1. Hf2TiTe3H6 (#8): SCAN (remark: doubtful: it includes the strain energy of another functional's geometry) energy relative to the composition-weighted average of HfTeH2 and TiTeH2 in their R3m forms 8.332 meV/atom